tetragonal AuPd<sub>3</sub> (I4/mmm), at the lattice parameters of AuCu<sub>3</sub> by PBEsol+DMFT => γ 12.184 mJ/(mol K²)
rhombohedral HfTi<sub>4</sub>Nb<sub>2</sub> (R-3m) by r²SCAN => E_above_hull 81 meV/atom, E<sub>coh</sub> per atom 5.35 eV per atom, density of states at the Fermi level 1.13 per eV per atom, unrenormalised electronic heat capacity coefficient 18.62 mJ/(mol K²), mass per unit volume 7.17 g cm⁻³, ΔE<sub>f</sub> with SOC 0.071 eV per atom
monoclinic Ag<sub>4</sub>Te<sub>2</sub>S (C2/m) by r²SCAN => E_above_hull 47 meV/atom, E<sub>coh</sub> per atom 2.76 eV per atom, density of states at the Fermi level 0.16 per eV per atom, unrenormalised electronic heat capacity coefficient 2.66 mJ/(mol K²), mass per unit volume 7.32 g cm⁻³, ΔE<sub>f</sub> with SOC -0.049 eV per atom
Lu2CoB6 (Pbam) by r²SCAN => E_above_hull 0.0 meV/atom, E<sub>coh</sub> per atom 6.30 eV per atom, density of states at the Fermi level 0.21 per eV per atom, unrenormalised electronic heat capacity coefficient 4.32 mJ/(mol K²), mass per unit volume 8.93 g cm⁻³
orthorhombic ScHfAg (Cmcm) by r²SCAN => E_above_hull 55 meV/atom, E<sub>coh</sub> per atom 4.54 eV per atom, density of states at the Fermi level 0.79 per eV per atom, unrenormalised electronic heat capacity coefficient 5.61 mJ/(mol K²), mass per unit volume 8.87 g cm⁻³, ΔE<sub>f</sub> with SOC -0.124 eV per atom
hexagonal FeNi<sub>6</sub>Rh (P-6m2) by r²SCAN => E_above_hull 31 meV/atom, E<sub>coh</sub> per atom 4.79 eV per atom, density of states at the Fermi level 0.93 per eV per atom, unrenormalised electronic heat capacity coefficient 17.60 mJ/(mol K²), mass per unit volume 9.46 g cm⁻³
trigonal Bi<sub>2</sub>Se (P-3m1) by r2SCAN+rVV10 => E_above_hull 7 meV/atom, E<sub>coh</sub> per atom 2.84 eV per atom, density of states at the Fermi level 0.05 per eV per atom, unrenormalised electronic heat capacity coefficient 0.36 mJ/(mol K²), mass per unit volume 8.67 g cm⁻³, ΔE<sub>f</sub> with SOC -0.198 eV per atom
tetragonal BaMg<sub>2</sub>LaFe (P4/mmm), (001)-plane biaxial strain: +1% by PBEsol+DMFT => γ 13.425 mJ/(mol K²)